DFT results

Task: estimate the r²SCAN result for TbCr4Al8 (I4/mmm).
Answer: mean field temperature without 4f moments 2800 K, Curie Weiss temperature without 4f moments -1570 K, magnon bandwidth 596 meV and fastest magnon speed 140 km/s